At the revTPSS level, NbRu2Al [P4/mmm] shows a unit-cell volume of 58.14 Å³ and a number of formula units Z of 1.